DFT results

| Formula | Space group | Functional | Result |
|---|---|---|---|
| Heusler AlRu₂Nb | - | r²SCAN | unit cell volume 233.1 Å³; number of atoms in the cell 16 |
| Sn₂La₂ZnMg | Immm | HSE06 | unit cell volume (12 atoms) 331.1 Å³ |
| rock-salt HfN | Fm-3m | r²SCAN | unit cell volume 91.81 Å³; number of atoms in the cell 8 |
| ZnCu₂Pb₂O₂S₂ | I4/mmm | HSE06 | unit cell volume 286.0 Å³; number of formula units Z 2 |
| V₅Si | Cmmm | PBEsol | unit cell volume 153.1 Å³; number of atoms in the cell 12 |
| bismuth phosphate | Cmcm | SevenNet-0 (machine-learned potential) | unit cell volume (Z = 4) 332.3 Å³; volume per atom 13.85 Å³ |
| Ca3Ag2Zn | Cmmm | BEEF-vdW | unit cell volume 318.2 Å³; number of formula units Z 2; volume per atom 26.51 Å³ |
| Sn₂HfSiO₈ | Immm | HSE06 | unit cell volume 266.3 Å³; number of atoms in the cell 24 |
| In₂Cu₂Se₃S | C2 | r²SCAN | unit cell volume (16 atoms) 378.9 Å³; volume per atom 23.68 Å³ |
| Fe₃Ti₃As₂P | P-6 | mBEEF | unit cell volume 113.8 Å³; number of atoms in the cell 9; volume per atom 12.65 Å³ |
| tin selenide | P6₃mc | vdW-DF3-opt2 | unit cell volume (8 atoms) 231.7 Å³; volume per atom 28.96 Å³ |
| IrBe | Pm-3m | r²SCAN | unit cell volume (2 atoms) 21.58 Å³; volume per atom 10.79 Å³ |
| silver cyanide | R3m | MACE-MPA-0+D3(BJ) (machine-learned potential) | unit cell volume (hexagonal axes) 156.3 Å³; number of atoms in the cell 9 |
| Zr₃GeO₈ | I-42m | HSE06 | unit cell volume (24 atoms) 261.4 Å³ |
| Ni₇Fe₅ | Cmmm | PBEsol | unit cell volume (24 atoms) 257.1 Å³; volume per atom 10.71 Å³ |
| Zr2CP | R-3m | LDA | unit cell volume (hexagonal axes, Z = 3) 179.8 Å³ |